Computed values

monoclinic K3Y2PuS6 (C2/m) was studied in HSE06, where its calculated E_gap equals 2.48 eV.